[LDA] cubic ScZr3C (space group Pm-3m): polycrystalline Poisson's ratio ν (Hill average) = 0.283, longitudinal wave velocity of the polycrystalline aggregate = 6.118 km s⁻¹, polycrystalline transverse sound velocity = 3.365 km s⁻¹, θ_D^el = 420.5 K
[CAM-B3LYP] cubic CaLa2O4 (space group Fd-3m): polycrystalline Poisson's ratio ν (Hill average) = 0.311, longitudinal wave velocity of the polycrystalline aggregate = 5.618 km s⁻¹, polycrystalline transverse sound velocity = 2.943 km s⁻¹, θ_D^el = 368.6 K